Calculated properties

We ran r2SCAN+D4 on cadmium germanium phosphide chalcopyrite and found that its volume of the conventional unit cell is 355.4 Å³ and its number of formula units Z is 4.

When MgY3N in Pm-3m is calculated with WC, the volume of the conventional unit cell is 112.9 Å³ and the number of atoms in the cell is 5.

When CdAuSn in F-43m, cubic is calculated with DFT-PBEsol, the volume of the conventional unit cell is 275.2 Å³, the number of formula units Z is 4 and the volume per atom is 22.94 Å³.

We ran DFT-r2SCAN on ZnHgGe2O6 in R3, rhombohedral and found that its volume of the conventional unit cell (hexagonal axes) is 304.0 Å³ and its number of formula units Z is 3.

We ran DFT (LDA) on SiGe in P6_3/mmc, hexagonal and found that its volume of the conventional unit cell is 68.83 Å³ and its number of formula units Z is 2.

We ran DFT-r2SCAN on Ba2CrN3 in Cmce, orthorhombic and found that its volume of the conventional unit cell is 862.6 Å³, its number of formula units Z is 8 and its volume per atom is 17.97 Å³.

When CaMnNiGe2 in I-4m2 is calculated with DFT-r2SCAN, the volume of the conventional unit cell is 172.7 Å³ and the number of formula units Z is 2.

We ran DFT-PBE on MgS in P42/mnm and found that its volume of the conventional unit cell is 193.0 Å³, its number of atoms in the cell is 8 and its volume per atom is 24.13 Å³.

When CsNaSe in P-6m2, hexagonal is calculated with DFT-HSE06, the volume of the conventional unit cell is 108.8 Å³ and the number of formula units Z is 1.

When CrFe2Al in Fm-3m, cubic is calculated with DFT-r2SCAN (remark: doubtful), the volume of the conventional unit cell is 194.2 Å³ and the number of atoms in the cell is 16.

When CsFePO5 in P-1, triclinic is calculated with r2SCAN+U, the volume of the conventional unit cell (16 atoms) is 267.5 Å³.

We ran DFT-r2SCAN on Yb2Pb in P6_3/mmc, hexagonal and found that its volume of the conventional unit cell is 174.5 Å³ and its number of formula units Z is 2.

We ran PET-OMat-S (machine-learned potential) on Ti2HfCN2 in Imm2, orthorhombic and found that its volume of the conventional unit cell is 127.4 Å³ and its number of atoms in the cell is 12.

We ran optB86b-vdW on epsilon-iron monosilicide and found that its volume of the conventional unit cell is 87.12 Å³ and its number of formula units Z is 4.

When Mg3Ga in Pm-3m, cubic is calculated with DFT-r2SCAN, the volume of the conventional unit cell (Z = 1) is 80.28 Å³.

We ran DFT-r2SCAN on Ga2Al3InP4As2 in Cm, monoclinic and found that its volume of the conventional unit cell is 528.9 Å³ and its number of atoms in the cell is 24.

When Ag2CdSiSe2Te2 in Pc, monoclinic is calculated with DFT-PBEsol, the volume of the conventional unit cell (Z = 2) is 442.1 Å³.

When Mg7Au2In in I4/mmm is calculated with DFT-r2SCAN, the volume of the conventional unit cell (20 atoms) is 434.4 Å³.

When MoPt5 in Cmmm is calculated with DFT-PBEsol, the volume of the conventional unit cell is 179.9 Å³, the number of formula units Z is 2 and the volume per atom is 14.99 Å³.

When LuSc2S4 in C2/m, monoclinic is calculated with DFT-r2SCAN, the volume of the conventional unit cell (Z = 2) is 293.5 Å³.

We ran DFT (LDA) on WIr3 in Pm-3m, cubic and found that its volume of the conventional unit cell (Z = 1) is 56.45 Å³.

We ran vdW-DF-cx on Ti2PtSi2 in C2/m and found that its volume of the conventional unit cell is 149.7 Å³ and its number of atoms in the cell is 10.

When Li6YLuP4 in C2/m, monoclinic is calculated with HISS, the volume of the conventional unit cell (24 atoms) is 376.3 Å³.

When Sn2SiS4 in P2_1/m, monoclinic is calculated with r2SCAN+rVV10, the volume of the conventional unit cell (Z = 2) is 337.5 Å³.